First-principles data

- SnS2, isolated sheet, two layers, turned 180°, S over S: r2SCAN+D3(BJ) EA 5.22 eV